PBEsol+DMFT predicts that Fe4ZrSi2 in #136 has a Sommerfeld constant of 37.002 mJ/(mol K²). r²SCAN+rVV10 predicts that Ca4Te2SeS in #10 has a Cv(50 K) of 63.2 J/(mol K), a Cv(100 K) of 136.0 J/(mol K), a Cv(200 K) of 180.0 J/(mol K), a Cv(298 K) of 190.4 J/(mol K), a Cv(600 K) of 196.8 J/(mol K) and a Cv(1000 K) of 198.4 J/(mol K). r²SCAN, harmonic, at constant volume predicts that Sr2O2F2 in #12 has a constant-volume heat capacity at 298 K (r2SCAN, harmonic approximation) of 130.2 J/(mol K). r²SCAN+rVV10 gives GaZnBa3 in #63 an E above hull of 24 meV/atom, an atomization energy per atom of 2.54 eV/atom, a total DOS at the Fermi energy of 0.61 per eV per atom, a γ_bare of 7.15 mJ/(mol K²) and a calculated density of 4.70 g/cm3. Experimentally, Co2P (rhomb, Pnma) has a standard entropy of 77.4 J/(mol K) (298 K). r²SCAN, harmonic predicts that Co2P in #225 has a r2SCAN ratio of the top to the bottom of the first phonon gap (1 if gapless) of 1.29, a zero-point energy (ZPE) calculated with r2SCAN of 54.1 meV/atom and a phonon entropy at 298 K calculated with r2SCAN of 61.2 J/(mol K). r²SCAN gives InPtMg in #189 an E above hull of 42 meV/atom, an atomization energy per atom of 3.92 eV/atom, a total DOS at the Fermi energy of 0.32 per eV per atom, a γ_bare of 2.25 mJ/(mol K²), a calculated density of 9.72 g/cm3 and a formation energy with SOC of -0.627 eV/atom. r²SCAN gives CuGe in #194 an E above hull of 119 meV/atom, an atomization energy per atom of 3.77 eV/atom, a total DOS at the Fermi energy of 0.32 per eV per atom, a γ_bare of 1.52 mJ/(mol K²) and a calculated density of 7.41 g/cm3. r²SCAN gives Sc3TiGa12 in P4/mmm an E above hull of 16 meV/atom, an atomization energy per atom of 3.65 eV/atom, a total DOS at the Fermi energy of 0.40 per eV per atom, a γ_bare of 15.0 mJ/(mol K²) and a calculated density of 6.41 g/cm3. PBEsol+DMFT gives Co2TiSc in #139 a Sommerfeld constant of 19.064 mJ/(mol K²). a learned potential, harmonic, on a structure that the potential relaxed and DFT didn't gives HfZr2TiPt4 in Pm a MLIP ratio of the top to the bottom of the first phonon gap (1 if gapless) of 1, a vibrational zero-point energy calculated with a machine learning force field of 25.7 meV/atom and a vibrational entropy at 298 K from a machine-learning potential of 303.2 J/(mol K). r²SCAN gives Rh7Nb in #225 an E above hull of 31 meV/atom, an atomization energy per atom of 5.82 eV/atom, a total DOS at the Fermi energy of 0.97 per eV per atom, a γ_bare of 18.24 mJ/(mol K²) and a calculated density of 11.97 g/cm3. r²SCAN predicts that HoPt2Si in Pnma (remark: 4f levels left out) has an E above hull of 0.0 meV/atom, a total DOS at the Fermi energy of 0.36 per eV per atom, a γ_bare of 3.36 mJ/(mol K²), a calculated density of 14.06 g/cm3 and a formation energy with SOC of -1.240 eV/atom. PBEsol+DMFT gives Co13Ti3 in #187 a Sommerfeld constant of 129.47 mJ/(mol K²). r²SCAN predicts that CrTa4S8 in P63/mmc has an E above hull of 0.0 meV/atom, an atomization energy per atom of 5.80 eV/atom, a total DOS at the Fermi energy of 0.22 per eV per atom, a γ_bare of 6.8 mJ/(mol K²), a calculated density of 7.37 g/cm3 and a formation energy with SOC of -1.260 eV/atom. r²SCAN gives Sc2Fe3Si4 in P21/c an E above hull of 104 meV/atom, an atomization energy per atom of 5.00 eV/atom, a total DOS at the Fermi energy of 0.47 per eV per atom, a γ_bare of 10.08 mJ/(mol K²) and a calculated density of 5.01 g/cm3. PBEsol+DMFT predicts that Co3TiLu2 in #10 has a Sommerfeld constant of 20.550 mJ/(mol K²). r²SCAN gives GaAl2Co3 in #164 an average linear CTE at 300 K of 9.202 ×10⁻⁶ K⁻¹, a Grüneisen constant γ at 300 K of 1.711, a constant-pressure heat capacity at 300 K of 134.46 J/(mol K) and a third-law entropy at 298.15 K of 138.24 J/(mol K). r²SCAN gives Ga8Zn6Ag in #148 an E above hull of 98 meV/atom, an atomization energy per atom of 2.21 eV/atom, a total DOS at the Fermi energy of 0.33 per eV per atom, a γ_bare of 11.7 mJ/(mol K²) and a calculated density of 6.90 g/cm3. PBEsol+DMFT predicts that Ga3PtRu2 in #123 has a Sommerfeld constant of 5.826 mJ/(mol K²). r²SCAN gives GaZn2Sr4Si5 in #187 an E above hull of 42 meV/atom, an atomization energy per atom of 3.51 eV/atom, a total DOS at the Fermi energy of 0.33 per eV per atom, a γ_bare of 9.5 mJ/(mol K²) and a calculated density of 4.04 g/cm3. PBEsol+DMFT predicts that GaNiTi4N2 in #187 (uniaxial strain ε = -1.5% along [1-100]) has a Sommerfeld constant of 16.792 mJ/(mol K²). r²SCAN gives Pt6Fe2V in #69 an E above hull of 0.0 meV/atom, an atomization energy per atom of 5.78 eV/atom, a total DOS at the Fermi energy of 0.57 per eV per atom, a γ_bare of 12.15 mJ/(mol K²), a calculated density of 17.04 g/cm3 and a formation energy with SOC of -0.414 eV/atom. PBEsol+DMFT predicts that a (1 0 0)-oriented surface of NiPd2 in #12 (9.8 Å thick) has a Sommerfeld constant of 30.69 mJ/(mol K²). r²SCAN gives Zn3Fe2Ti3 in #189 an E above hull of 125 meV/atom, an atomization energy per atom of 3.61 eV/atom, a total DOS at the Fermi energy of 0.72 per eV per atom, a γ_bare of 13.60 mJ/(mol K²) and a calculated density of 6.44 g/cm3. r²SCAN predicts that VNbP in #62 has a vib. entropy (50 K) of 2.7 J/(mol K), a vib. entropy (100 K) of 15.6 J/(mol K), a vib. entropy (200 K) of 45.9 J/(mol K), a vib. entropy (298 K) of 70.2 J/(mol K), a vib. entropy (600 K) of 118.5 J/(mol K) and a vib. entropy (1000 K) of 155.7 J/(mol K). PBEsol+DMFT predicts that μ-Co7Nb6 has a Sommerfeld constant of 67.05 mJ/(mol K²). r²SCAN+rVV10 predicts that LiSO3Cl in #12 has a vib. entropy (50 K) of 22.2 J/(mol K), a vib. entropy (100 K) of 50.4 J/(mol K), a vib. entropy (200 K) of 97.2 J/(mol K), a vib. entropy (298 K) of 135.0 J/(mol K), a vib. entropy (600 K) of 217.2 J/(mol K) and a vib. entropy (1000 K) of 287.4 J/(mol K). PBEsol+DMFT predicts that a (1 1 0)-oriented surface of AlMn2Cr in #123 (8.0 Å thick) has a Sommerfeld constant of 31.972 mJ/(mol K²). r²SCAN gives Ir2Ni3Sr in #63 an E above hull of 86 meV/atom, an atomization energy per atom of 5.10 eV/atom, a total DOS at the Fermi energy of 0.91 per eV per atom, a γ_bare of 12.84 mJ/(mol K²), a calculated density of 10.65 g/cm3 and a formation energy with SOC of -0.112 eV/atom. a learned potential, harmonic, on a structure that the potential relaxed and DFT didn't predicts that CrTiSbO6 in P312 has a MLIP ratio of the top to the bottom of the first phonon gap (1 if gapless) of 1, a vibrational zero-point energy calculated with a machine learning force field of 79.6 meV/atom and a vibrational entropy at 298 K from a machine-learning potential of 126.9 J/(mol K). r²SCAN gives AlZn2Nb2 in #65 an E above hull of 105 meV/atom, an atomization energy per atom of 4.10 eV/atom, a total DOS at the Fermi energy of 0.48 per eV per atom, a γ_bare of 5.70 mJ/(mol K²) and a calculated density of 7.21 g/cm3. r²SCAN+rVV10 gives Ba2MgS3 in Pnma a vib. entropy (50 K) of 23.4 J/(mol K), a vib. entropy (100 K) of 70.2 J/(mol K), a vib. entropy (200 K) of 148.2 J/(mol K), a vib. entropy (298 K) of 201.6 J/(mol K), a vib. entropy (600 K) of 302.4 J/(mol K) and a vib. entropy (1000 K) of 378.0 J/(mol K).